Simulation summary

crystal, symmetry, functional, result
tetragonal Cd1 Mg1 S2, #123, r²SCAN, minimum optical phonon frequency ω_min at the Γ point (imaginary modes negative) 86.27 cm^-1
TaV2Te6, C2/m, r²SCAN+rVV10, DOS(EF) 0.28 per eV per atom